DFT results

CaGeMgO4(120) surface [No. 62] by DFT-r2SCAN → surface energy 1.23 J/m²
Ba2O6SeSr [No. 225], p-type conduction by HSE06 + SOC → Seebeck coefficient at 600 K (doping 1e+18 per cm³) 836 μV/K, Seebeck coefficient at 600 K (doping 1e+19 per cm³) 638 μV/K, Seebeck coefficient at 600 K (doping 1e+20 per cm³) 439 μV/K, Seebeck coefficient at 600 K (doping 1e+21 per cm³) 241 μV/K